DFT results

C18H13NO2 in P-1, triclinic; r2SCAN; r2SCAN gap without the coupling 1.58 eV
C14H10BrN3 in Cc, monoclinic; r2SCAN; r2SCAN gap without the coupling 2.19 eV
cesium octafluororhenate(VII) (CsReF8) in P4/nmm, tetragonal; r2SCAN; r2SCAN gap without the coupling 2.26 eV
In12Ga4Ir2O15 in Pnn2, orthorhombic; r2SCAN; r2SCAN gap without the coupling 1.84 eV
uranyl hydroxide (UO2(OH)2) in Pbca, orthorhombic; r2SCAN; r2SCAN gap without the coupling 2.92 eV
CsTlB2Cl8 in R-3, rhombohedral; r2SCAN; r2SCAN gap without the coupling 5.29 eV
In2SnS5 in P1, triclinic; r2SCAN; r2SCAN gap without the coupling 1.81 eV
KAl3(SO4)2(OH)6 in R-3m; r2SCAN; r2SCAN gap without the coupling 6.52 eV
RbH2I in Pmmn; r2SCAN; r2SCAN gap without the coupling 4.99 eV
SrBi2S4 in Cmcm, orthorhombic; r2SCAN; r2SCAN gap without the coupling 1.30 eV
CaMg2Ti2O7 in Imm2, orthorhombic; r2SCAN; r2SCAN gap without the coupling 2.78 eV
Rb2NaIrH6 in Fm-3m, cubic; r2SCAN; r2SCAN gap without the coupling 2.63 eV
RbK2Ag3Bi2 in R-3m; r2SCAN; r2SCAN gap without the coupling 1.25 eV
Na2Li2PdO4 in C2/m, monoclinic; r2SCAN; r2SCAN gap without the coupling 1.27 eV
SrCa2Se3 in P-3m1, trigonal; r2SCAN; r2SCAN gap without the coupling 2.51 eV
Sn21O6(OH)14Cl16 in R32; r2SCAN; r2SCAN gap without the coupling 3.46 eV
ordered Hf0.875Ti0.125O2 in P1, triclinic; r2SCAN; r2SCAN gap without the coupling 3.46 eV
cadmium selenide (CdSe) in P6_3/m, hexagonal; r2SCAN; r2SCAN gap without the coupling 1.36 eV; vs observed: CdSe (hexagonal (α)): band gap = 1.7 eV (direct)
HfO2 in Pbcn; r2SCAN; r2SCAN gap without the coupling 4.79 eV; vs observed: HfO2 (phase not stated): band gap = 6.0 eV (gate oxide)
Tl2AsOF5 in I4mm; r2SCAN; r2SCAN gap without the coupling 3.71 eV
C10H12O3 in P-1, triclinic; r2SCAN; r2SCAN gap without the coupling 3.76 eV
C15H8O4 in P-1, triclinic; r2SCAN; r2SCAN gap without the coupling 1.69 eV
CdGa2I2Br2 in C2/m; r2SCAN; r2SCAN gap without the coupling 2.14 eV
LiTa3Rh4Sb4 in I-42m, tetragonal; r2SCAN; r2SCAN gap without the coupling 0.82 eV
KSnH in P2_1/m, monoclinic; r2SCAN; r2SCAN gap without the coupling 0.71 eV
CsK2LiBr4 in Cmcm, orthorhombic; r2SCAN; r2SCAN gap without the coupling 5.07 eV
AgRhBr4 in C2/m, monoclinic; r2SCAN; r2SCAN gap without the coupling 0.43 eV
potassium hexafluorozirconate (K2ZrF6) in C2/c, monoclinic; r2SCAN; r2SCAN gap without the coupling 6.41 eV
rutile-type calcium chloride; r2SCAN; r2SCAN gap without the coupling 5.92 eV; vs observed: CaCl2 (Pnnm): band gap = 10.5 eV (single crystal, XPS and quantum yield)
BaAsSe2F in P-1; r2SCAN; r2SCAN gap without the coupling 1.66 eV
C7H4Ag3O5P in P21/c; r2SCAN; r2SCAN gap without the coupling 2.05 eV
K2Sb2Se3S in P1, triclinic; r2SCAN; r2SCAN gap without the coupling 1.46 eV